DFT results

Crystal & Space group & Theory & Result \\
\hline
CsBi₂NbSe₆ & C2/m, No. 12 & DFT (PBEsol) & volume of the conventional unit cell 1298 Å³; number of formula units Z 4; volume per atom 32.44 Å³ \\
Cd₂SnSiP₄ & I4̄, No. 82 & PET-OMat-S (machine-learned potential) & cell volume V 381.9 Å³; number of atoms in the cell 16 \\
CuAu₂SbSe₄ & I4̄, No. 82 & HSE06 hybrid DFT & conventional cell volume (16 atoms) 408.1 Å³ \\
GaTiSbO₆ & P4₂nm, No. 102 & r2SCAN meta-GGA & cell volume V (18 atoms) 191.7 Å³; volume per atom 10.65 Å³ \\
CaAg₂In₅ & Immm, No. 71 & r2SCAN meta-GGA & conventional cell volume (16 atoms) 391.0 Å³ \\
Ga₃PAs₂ & I4̄m2, No. 119 & PET-OMAD-S (machine-learned potential) & unit-cell volume (12 atoms) 261.6 Å³ \\
Li2In4Bi2Se3S & C2 & PET-OMAD-S (machine-learned potential) & unit-cell volume 690.9 Å³; number of formula units Z 2 \\
Ti₉Cd₂Tl₂Al₂C₅ & P3m1, No. 156 & r2SCAN+rVV10 & volume of the conventional unit cell (20 atoms) 295.8 Å³; volume per atom 14.79 Å³ \\
GaSbO4 & C2/m & DFT (PBEsol) & unit cell volume 301.4 Å³; number of formula units Z 4; volume per atom 12.56 Å³ \\
CaIrMnSi₂ & I4̄m2, No. 119 & PET-OMat-S (machine-learned potential) & conventional cell volume 166.1 Å³; number of atoms in the cell 10 \\
Cs₂IrOCl₅ & Cmcm, No. 63 & r2SCAN+rVV10 & cell volume V (36 atoms) 985.0 Å³; volume per atom 27.36 Å³ \\
Sr₂TiNbO₆ & C2/m, No. 12 & SevenNet-0 (machine-learned potential) & unit cell volume (20 atoms) 258.1 Å³ \\
Hf₅Bi₄ & P6₃/mcm, No. 193 & r2SCAN+rVV10 & unit cell volume (18 atoms) 414.9 Å³ \\
GeSi₃O₈ & C2, No. 5 & rigid-ion Morse (force field) & unit cell volume 347.5 Å³; number of atoms in the cell 24 \\
FrTl₃Br₄ & Cmmm, No. 65 & r2SCAN+rVV10 & unit cell volume (Z = 2) 628.3 Å³; volume per atom 39.27 Å³ \\
Y₂TeS₂ & Immm, No. 71 & r2SCAN meta-GGA & unit cell volume 302.8 Å³; number of atoms in the cell 10; volume per atom 30.28 Å³ \\